Calculated properties

r2SCAN predicts that N₄OTi₈ (P4̄m2) has a mass density of 5.05 g/cm³, a ΔE vs. competing phases of 53 meV per atom, an E_coh of 6.26 eV per atom and a density of states at the Fermi energy of 0.60 per eV per atom. r²SCAN+rVV10 predicts that Ag₃Br₂Cl₆Zr (C2/m) has a small-sphere absorption in water over the 400–700 nm range of 4.9 μm²/μm³ and a small-sphere absorption in water over the 700–1350 nm range of 5.1 μm²/μm³. r2SCAN gives CaGeO₈P₂ (1 0 0) (C2/c) (outermost layer half a layer of Ca, subsurface O) an outward displacement of the outermost Ca atoms relative to the slab centre of -0.34 angstrom. r²SCAN+rVV10 gives BiCa₂NSr (P4/mmm) a vibrational Helmholtz energy A_vib at 50 K of 32 meV per atom, a vibrational Helmholtz energy A_vib at 100 K of 28 meV per atom, a vibrational Helmholtz energy A_vib at 200 K of 7 meV per atom, a vibrational Helmholtz energy A_vib at 298 K of -23 meV per atom, a vibrational Helmholtz energy A_vib at 600 K of -160 meV per atom and a vibrational Helmholtz energy A_vib at 1000 K of -401 meV per atom. LDA predicts that HfZrCu2Ga2 (P-6m2) (2 + 2 superlattice) has an E_form of -0.5 eV per atom. r²SCAN+rVV10 predicts that CeNa₂SbSe₄ (P2/m) has a distance to the convex hull of 17 meV per atom, an E_coh of 3.86 eV per atom and a mass density of 4.90 g/cm³. PET-OMAD-S (machine-learned potential) predicts that AlCo₈NbTi₂ (Fmmm) (ε_biax = +1% in the (001) plane) has an atomic volume of 12 A^3/atom. HSE06 predicts that Al substituting for La (Al_La) in A-lanthanum sesquioxide (remark: shallow levels aren't counted) has a q_max (most positive stable charge) of 1 e and a q_min (most negative stable charge) of -1 e. r2SCAN gives CaMgB14 (Imma) a 2p-projected electron count per B site in the occupied bands of 2.5 and an occupied B 2p band center relative to the valence band maximum of -4.57 eV. HSE06 predicts that a Cd vacancy (V_Cd) in CdSe₄Zn₃ (P4̄m2) (remark: further charges may be stable) has an ε(2+/0) − E_v of 0.41 eV, an E_c − ε(2+/0) of 1.70 eV, an ε(0/−) − E_v of 0.48 eV, an E_c − ε(0/−) of 1.63 eV, an ε(−/2−) − E_v of 0.73 eV and an E_c − ε(−/2−) of 1.38 eV. r2SCAN gives La₅N₆Ni₂Sr (P4/mmm) a calculated bandgap energy of 0.0 eV. r2SCAN gives F₇PbRb₃ (Cm) a distance to the convex hull of 15 meV per atom, an E_coh of 3.68 eV per atom, a mass density of 4.54 g/cm³ and a ΔH_f (incl. SOC) of -2.636 eV per atom. r2SCAN predicts that dicalcium diborate (P2₁/c) has a ratio of bulk modulus to shear modulus of 2.27, a longitudinal sound velocity of 7.21 km/s, a transverse speed of sound of 3.80 km/s, an average sound speed v_avg of 4.25 km/s, a Debye temperature of 552 K and a minimum phonon thermal conductivity of 1.6 W/m-K. r2SCAN predicts that B₂CrFe₃ (Fmm2) has an asymptotic Curie temperature of 1530 K. r2SCAN predicts that Ca₂La₂Rh₃ (R3̄m) has a plasma frequency of 3.30 eV, a Fermi-surface rms average of v_F of 4.76 ×10⁵ m/s, a ρ_0λ product of 22.7 ×10⁻¹⁶ Ω m², a ħω_p,min of 1.88 eV, a maximum plasma frequency of 3.81 eV and an electrical resistivity times electron mean free path (ρ·λ) for transport along the best axis of 17.4 ×10⁻¹⁶ Ω m². MACE-MPA-0 (machine-learned potential) predicts that MgP₂Rb₄ (R3̄m) (remark: without LO-TO splitting) has a highest optical phonon frequency at Γ of 441 cm⁻¹. r2SCAN gives Cu₂Y₃Zn₉ (Immm) a density of states at the Fermi energy of 0.49 per eV per atom. r2SCAN gives BeLa₃S₇Sc (P6₃) a La RMS displacement per axis at 0 K of 0.038 angstrom, a Be RMS displacement per axis at 0 K of 0.070 angstrom, a Sc RMS displacement per axis at 0 K of 0.046 angstrom and a S RMS displacement per axis at 0 K of 0.052 angstrom. HSE06 gives CdO₄Sr₃ (Pm3̄m) an atomic volume of 16 A^3/atom. r2SCAN predicts that La2YRu (Cmcm) has a mean Bader atomic volume of lanthanum of 29.2 Å3, a mean Bader atomic volume of yttrium of 25.4 Å3 and a mean Bader atomic volume of ruthenium of 34.5 Å3. r²SCAN+rVV10 predicts that CsSe₃Sn (P1̄) has an elastic constant C44 of 6.7 GPa, an elastic constant C55 of 18.2 GPa, an elastic constant C66 of 7.7 GPa, an elastic constant C14 of -0.9 GPa, an elastic constant C15 of -1.5 GPa and an elastic constant C16 of 1.8 GPa. r2SCAN gives Ge₂La₅Sn₂ (Cmce) a magnetic polarization J of 0.038 T and a spin polarization of the density of states at the Fermi level of -23 %. r²SCAN+rVV10 predicts that ClS₄U (P1̄) has a distance to the convex hull of 45 meV per atom, an E_coh of 4.39 eV per atom, a mass density of 4.75 g/cm³ and a ΔH_f (incl. SOC) of -1.123 eV per atom. r²SCAN, against HSE06's band edges predicts that a H interstitial (Hᵢ) in AgCu₂S₂TaTe₂ (Cmm2) has an E_C − E_D of 1.20 eV, an acceptor level above the VBM of 0.97 eV, an ionisation energy of the defect's deepest level with respect to the closer band edge of 0.91 eV and a defect formation energy of interstitial hydrogen in the +1 charge state for E_F at the top of the valence band of 1.32 eV.